Computed values

- monoclinic Fe2NiTlCl8 (Cm): hybrid DFT (HSE06) calculated band gap 1.5 eV
- hexagonal In3PtCa3Si2 (P-62m): DFT (r2SCAN) mean Bader charge (Ca) 1.37 e, mean Bader charge (Pt) -1.63 e, mean Bader charge (In) 0.12 e, mean Bader charge (Si) -1.41 e
- monoclinic Sn3Mn2O8 (C2/m), (110) surface, outermost layer O, subsurface O and Mn, from the bulk band edges: r2SCAN+U surface ionization energy 6.2 eV
- triclinic Tc3Na2O7 (P-1): DFT (r2SCAN) largest spin moment within a sphere 1.27 μB
- monoclinic MgPSeS2 (C2/m): r2SCAN+rVV10 elastic constant (C44) 5.3 GPa, elastic constant (C55) 6.9 GPa, elastic constant (C66) 36.7 GPa, elastic constant (C15) 0.2 GPa, elastic constant (C25) -0.8 GPa, elastic constant (C35) -1.0 GPa
- tetragonal CH4N2Se (P4/nmm): r2SCAN+D3(BJ) volume 12 Å³/atom
- RuCu4 (I4/mmm): DFT (r2SCAN) phonon-limited resistivity at 300 K 14 μΩ cm
- Ho3GaO6 (Cmc21): DFT (r2SCAN) elastic constant (C11) 283 GPa, elastic constant (C12) 86.9 GPa, elastic constant (C13) 99.0 GPa, elastic constant (C22) 268 GPa, elastic constant (C23) 97.0 GPa, elastic constant (C33) 330 GPa
- orthorhombic TiZrAl4O10 (Amm2): DFT-PBEsol lowest optical phonon at the zone centre (negative if imaginary) 117.5 cm⁻¹, mean electronic relative permittivity 3.926, long-wavelength refractive index (mean over directions) 1.981
- Al3Li4Ge3O12I sodalite: DFT (r2SCAN) (remark: signs depend on the cell's orientation) Pockels coefficient (r41) -0.72 pm/V
- tetragonal Ba4SiAs4 (P4_2/nmc): r2SCAN+rVV10 bulk over shear modulus 1.96, longitudinal sound speed 3.73 km/s, transverse sound speed 2.06 km/s, mean sound speed 2.29 km/s, Debye temperature 213 K, minimum lattice thermal conductivity 0.43 W/(m K)
- Pm-3m MgAu(100) on P42/mnm RuIn3(100): r2SCAN+rVV10 (remark: this method failed a lab check: work of separation) work of separation 2.17 J/m²